First-principles data

formula  space group  method  cell volume [Å³]  number of atoms in the cell
RbClF4  No. 15  r2SCAN meta-GGA  425.0  24